r²SCAN gives La₆NiGe₂S₁₄ (P3, no. 143) an elastic constant (C11) of 107 GPa, an elastic constant (C12) of 40.7 GPa, an elastic constant (C13) of 45.6 GPa, an elastic constant (C33) of 92.6 GPa, an elastic constant (C44) of 36.5 GPa and an elastic constant (C14) of 1.7 GPa. r²SCAN+rVV10 gives C₂H₃AgN₆O₂ (P2₁/c, no. 14) an elastic constant (C11) of 78.4 GPa, an elastic constant (C12) of 32.3 GPa, an elastic constant (C13) of 13.3 GPa, an elastic constant (C22) of 94.4 GPa, an elastic constant (C23) of 6.9 GPa and an elastic constant (C33) of 35.2 GPa. r²SCAN gives Sc5Ni9Si7 (P-6) an elastic constant (C11) of 245 GPa, an elastic constant (C12) of 103 GPa, an elastic constant (C13) of 112 GPa, an elastic constant (C33) of 246 GPa and an elastic constant (C44) of 108 GPa. r²SCAN+rVV10 predicts that La₄AsTe₇ (P4̄m2, no. 115) has an elastic constant (C11) of 102 GPa, an elastic constant (C12) of 55.2 GPa, an elastic constant (C13) of 33.6 GPa, an elastic constant (C33) of 102 GPa, an elastic constant (C44) of 29.6 GPa and an elastic constant (C66) of 42.3 GPa.